Simulation summary

When ordered Mo0.5W0.5N2 [P-6m2, No. 187] (1 + 1 superlattice) is calculated with AK13 (remark: doubtful), the average electronic part of the relative permittivity is 14.48 and the n∞ (orientational average) is 3.805.

When SrSe3 [Pc, No. 7] is calculated with DFT (r2SCAN) (remark: doubtful), the average electronic part of the relative permittivity is 7.304 and the n∞ (orientational average) is 2.703.